Simulation summary

rutile tin dioxide, Sc–vacancy pair moving on the Sn sublattice, q = -5 by r2SCAN (remark: r2SCAN's barrier changed by -0.33 eV from the smaller supercell to the larger, so it may not be converged in the cell's size; The guest and the vacancy have formal charges of one sign, so they may repel, and be kept together only by the definition; this method missed its lab check) → migration barrier (in all three dimensions) 2.52 eV
diamond-cubic silicon, H diffusing interstitially, q = +1 by r2SCAN → migration barrier (in all three dimensions) 0.48 eV
monoclinic hafnium oxide, Ca diffusing interstitially, q = +2 by HSE06 → migration barrier (within the (-1 0 2) plane) 2.31 eV
zinc-blende ZnSe, Be diffusing interstitially, q = +2 by HSE06 → migration barrier (in all three dimensions) 1.09 eV
zinc-blende boron nitride, Sb diffusing interstitially, q = +3 by HSE06 (remark: r2SCAN's barrier changed by -0.38 eV from the smaller supercell to the larger, so it may not be converged in the cell's size; r2SCAN's value in the smaller cell, where this and the later corrections are taken, differs from the larger cell's by 0.35 eV; this method missed its lab check) → migration barrier (in all three dimensions) 6.32 eV
zinc-blende cadmium telluride, Mg diffusing interstitially, q = +2 by HSE06 (remark: this method missed its lab check) → migration barrier (in all three dimensions) 0.62 eV
rutile germanium dioxide, Mo diffusing interstitially, q = +2, unpaired electrons: 2 by HSE06 → migration barrier (along [0 0 1]) 1.95 eV